{"formula": "Ba3Sc2H2O5", "sg": "I4/mmm, no. 139", "case": "300 K", "xc": "r²SCAN", "frequency ω at which the normalized cumulative κL reaches 50% [cm⁻¹]": 46, "frequency ω at which the normalized cumulative κL reaches 90% [cm⁻¹]": 281}